rhombohedral In2Zn2O5 [R3m]
functional: r2SCAN + SOC
spin splitting ΔEVB: 0.00 meV
spin splitting of the conduction band: 0.00 meV

trigonal Ba2H3At [P-3m1]
functional: r2SCAN + SOC
spin splitting ΔEVB: 0.00 meV
linear spin-splitting coefficient for holes: 0.00 eV Å
spin splitting of the conduction band: 0.00 meV
spin-splitting strength α in the conduction band: 0.00 eV Å

trigonal PbRhCsH6 [P3m1]
functional: r2SCAN + SOC
spin splitting ΔEVB: 61 meV
spin splitting of the conduction band: 33 meV
spin-splitting strength α in the conduction band: 0.41 eV Å

orthorhombic Tl4IBr3 [Cmmm]
functional: r2SCAN + SOC
spin splitting ΔEVB: 0.00 meV
linear spin-splitting coefficient for holes: 0.00 eV Å
spin splitting of the conduction band: 0.00 meV
spin-splitting strength α in the conduction band: 0.00 eV Å

RbAlO2 [Fd-3m]
functional: r2SCAN + SOC
spin splitting ΔEVB: 0.00 meV
linear spin-splitting coefficient for holes: 0.00 eV Å
spin splitting of the conduction band: 0.00 meV
spin-splitting strength α in the conduction band: 0.00 eV Å

monoclinic SnLaF7 [P21]
functional: r2SCAN + SOC
spin splitting ΔEVB: 1 meV
spin splitting of the conduction band: 0.00 meV

orthorhombic NbTl3O4 [Imm2]
functional: r2SCAN + SOC
spin splitting ΔEVB: 0.00 meV
linear spin-splitting coefficient for holes: 0.06 eV Å
spin splitting of the conduction band: 60 meV

tetragonal GaAuMg2Se4 [I-42m]
functional: r2SCAN + SOC
spin splitting ΔEVB: 9 meV
linear spin-splitting coefficient for holes: 0.19 eV Å
spin splitting of the conduction band: 0.00 meV
spin-splitting strength α in the conduction band: 0.24 eV Å

monoclinic AlYSrSe4 [P21/m]
functional: r2SCAN + SOC
spin splitting ΔEVB: 0.00 meV
linear spin-splitting coefficient for holes: 0.00 eV Å
spin splitting of the conduction band: 0.00 meV
spin-splitting strength α in the conduction band: 0.00 eV Å

Na2Zr(OH)6 [P-3]
functional: r2SCAN + SOC
spin splitting ΔEVB: 0.00 meV
linear spin-splitting coefficient for holes: 0.00 eV Å
spin splitting of the conduction band: 0.00 meV
spin-splitting strength α in the conduction band: 0.00 eV Å

orthorhombic Hg2MoO6Se [Pbcm]
functional: r2SCAN + SOC
spin splitting ΔEVB: 0.00 meV
linear spin-splitting coefficient for holes: 0.00 eV Å
spin splitting of the conduction band: 0.00 meV
spin-splitting strength α in the conduction band: 0.00 eV Å

monoclinic C14H15ClO2 [P21]
functional: r2SCAN + SOC
spin splitting ΔEVB: 0.00 meV
spin splitting of the conduction band: 0.00 meV

Hf3Pd4Bi2Sb2 [I-42m]
functional: r2SCAN + SOC
spin splitting ΔEVB: 31 meV
linear spin-splitting coefficient for holes: 0.53 eV Å
spin splitting of the conduction band: 0.00 meV
spin-splitting strength α in the conduction band: 0.24 eV Å

monoclinic YNaSi2O6 [C2/c]
functional: r2SCAN + SOC
spin splitting ΔEVB: 0.00 meV
linear spin-splitting coefficient for holes: 0.00 eV Å
spin splitting of the conduction band: 0.00 meV
spin-splitting strength α in the conduction band: 0.00 eV Å

trigonal TiZr2Ba3O9 [P-3m1]
functional: r2SCAN + SOC
spin splitting ΔEVB: 0.00 meV
linear spin-splitting coefficient for holes: 0.00 eV Å
spin splitting of the conduction band: 0.00 meV
spin-splitting strength α in the conduction band: 0.00 eV Å

tetragonal GaIn2F5 [P4/mmm]
functional: r2SCAN + SOC
spin splitting ΔEVB: 0.00 meV
linear spin-splitting coefficient for holes: 0.00 eV Å
spin splitting of the conduction band: 0.00 meV
spin-splitting strength α in the conduction band: 0.00 eV Å